Calculated properties

Within r2SCAN+rVV10, NiCu₂Zn₅ (I4/mmm) is found to have a unit-cell volume of 197.4 Å³ and a number of formula units Z of 2. Ag2BrCl (R-3m) was studied in vdW-DF-cx, where its unit-cell volume (hexagonal axes) equals 262.8 Å³ and its number of atoms in the cell equals 12. CsAs₄O₆I (P6/mmm) was studied in HSE06+D3, where its unit-cell volume equals 229.4 Å³ and its number of atoms in the cell equals 12. Within r2SCAN+rVV10, body-centered cubic niobium is found to have a unit-cell volume (2 atoms) of 36.31 Å³ and a volume per atom of 18.15 Å³. alpha-cristobalite silica (P4₁2₁2) was studied in DFT (r2SCAN), where its unit-cell volume (Z = 4) equals 172.5 Å³ and its volume per atom equals 14.38 Å³. Mo₃Ni₃C (Fd-3m) was studied in DFT (r2SCAN), where its unit-cell volume equals 1327 Å³ and its number of formula units Z equals 16. Al₂In₂PAsSb₂ (Cm) was studied in MACE-MPA-0 (machine-learned potential), where its unit-cell volume equals 455.9 Å³ and its number of formula units Z equals 2. PbMgSnTe₃ (Imm2) was studied in MACE-MPA-0 (machine-learned potential), where its unit-cell volume equals 381.1 Å³ and its number of formula units Z equals 2. BaI₄ (P-1) was studied in DFT-PBEsol, where its unit-cell volume (Z = 2) equals 449.4 Å³ and its volume per atom equals 44.94 Å³. Within MACE-MPA-0 (machine-learned potential), NiCu (C2/m) is found to have a unit-cell volume of 91.28 Å³, a number of atoms in the cell of 8 and a volume per atom of 11.41 Å³. Rh₂Pt (Immm) was studied in MS1, where its unit-cell volume (Z = 2) equals 83.86 Å³. Within DFT (r2SCAN), Ca2ZnN2 (I4/mmm) is found to have a unit-cell volume of 159.5 Å³ and a number of formula units Z of 2. Within PET-OMAD-S (machine-learned potential), CaMgF₄ (P4/mmm) is found to have a unit-cell volume (Z = 1) of 69.79 Å³ and a volume per atom of 11.63 Å³. BaTiTa2O8 (P-3m1) was studied in r2SCAN+rVV10, where its unit-cell volume (Z = 1) equals 200.6 Å³. strontium gallate (SrGa₂O₄) (P2₁) was studied in DFT (r2SCAN), where its unit-cell volume (28 atoms) equals 404.9 Å³ and its volume per atom equals 14.46 Å³. PbTi2SnO6 (P4/mmm) was studied in DFT (LDA), where its unit-cell volume equals 116.6 Å³ and its number of atoms in the cell equals 10. Within DFT (r2SCAN), LiPd₂AlO₆ (C2/m) is found to have a unit-cell volume (Z = 2) of 222.0 Å³. W₄Mn₃Cr₅Ge₂Si₂ (Fmm2) was studied in r2SCAN+rVV10, where its unit-cell volume (Z = 4) equals 839.7 Å³. Within DFT (r2SCAN), Li₂PtAs (F-43m) is found to have a unit-cell volume (Z = 4) of 218.7 Å³. In₅GaSb₆ (C222) was studied in DFT (r2SCAN), where its unit-cell volume equals 817.9 Å³ and its number of formula units Z equals 2. Within hybrid DFT (HSE06), KNaRbIrH6 (F-43m) is found to have a unit-cell volume (40 atoms) of 586.3 Å³ and a volume per atom of 14.66 Å³. Mg₅Eu₆C (R-3c) was studied in PBE+U, where its unit-cell volume (hexagonal axes, 72 atoms) equals 2458 Å³. Within DFT (r2SCAN), BaMgAl₃ (I-4m2) is found to have a unit-cell volume (10 atoms) of 252.1 Å³. TbCrTeO6 (P-31c) was studied in r2SCAN+U, where its unit-cell volume equals 222.5 Å³, its number of formula units Z equals 2 and its volume per atom equals 12.36 Å³. Within r2SCAN+rVV10, Na₂SrP₂S₆·8H₂O (C2/c) is found to have a unit-cell volume (Z = 4) of 1735 Å³. Within DFT-PBEsol, Cd₅MgS₄Se₂ (Pmm2) is found to have a unit-cell volume of 305.2 Å³, a number of atoms in the cell of 12 and a volume per atom of 25.43 Å³. Ba₄In₃GaBi₄ (P3m1) was studied in PET-MAD-S 1.6 (machine-learned potential), where its unit-cell volume equals 440.6 Å³ and its number of atoms in the cell equals 12. CsKAgSb (P2₁/m) was studied in DFT (r2SCAN), where its unit-cell volume equals 304.3 Å³, its number of formula units Z equals 2 and its volume per atom equals 38.03 Å³. Within rev-vdW-DF2, selenium (Se) (R-3m) is found to have a unit-cell volume (hexagonal axes) of 153.2 Å³ and a number of atoms in the cell of 6. silver dicyanamide (AgC₂N₃) (Pnma) was studied in DFT (r2SCAN), where its unit-cell volume (Z = 4) equals 349.1 Å³. MnAu8In2 (Immm) was studied in DFT (r2SCAN), where its unit-cell volume equals 413.4 Å³ and its number of atoms in the cell equals 22. Within DFT (r2SCAN), InB₃N₃P (R3m) is found to have a unit-cell volume (hexagonal axes) of 231.6 Å³ and a number of atoms in the cell of 24.